Calculated properties

Within r2SCAN+rVV10, Cs1 Lu1 Mn1 Se3 (Cmcm, No. 63) is found to have a band centre from the valence band top (filled shells, Mn 3d) of -2.44 eV, an electrons per atom (filled shells, Se 4p) of 4.9 and a band centre from the valence band top (filled shells, Se 4p) of -2.05 eV.